TiSnF6 in Pc; a learned potential, harmonic, on a structure that the potential relaxed and DFT didn't; MLIP-predicted lowest ω_opt(Γ) (< 0 if imaginary) 39 1/cm; highest Γ-point phonon frequency without LO-TO splitting (machine-learning potential) 702 1/cm; lowest phonon frequency at cell-doubling wavevectors from a machine-learning potential (negative if imaginary) -25 1/cm; largest imaginary phonon frequency from a machine-learning potential (given as negative, 0 if none) -25 1/cm; phonon ω_max (MLIP) 750 1/cm
Sr3TiTaO7 in I4mm; a learned potential, harmonic, on a structure that the potential relaxed and DFT didn't; MLIP-predicted lowest ω_opt(Γ) (< 0 if imaginary) 78 1/cm; highest Γ-point phonon frequency without LO-TO splitting (machine-learning potential) 684 1/cm; lowest phonon frequency at cell-doubling wavevectors from a machine-learning potential (negative if imaginary) -37 1/cm; largest imaginary phonon frequency from a machine-learning potential (given as negative, 0 if none) -37 1/cm; phonon ω_max (MLIP) 852 1/cm
Co4Sn5 in C2/m; PET-OMat, harmonic, on a structure that the potential relaxed and DFT didn't; MLIP-predicted lowest ω_opt(Γ) (< 0 if imaginary) 5 1/cm; highest Γ-point phonon frequency without LO-TO splitting (machine-learning potential) 296 1/cm; lowest phonon frequency at cell-doubling wavevectors from a machine-learning potential (negative if imaginary) -15 1/cm; largest imaginary phonon frequency from a machine-learning potential (given as negative, 0 if none) -15 1/cm; phonon ω_max (MLIP) 296 1/cm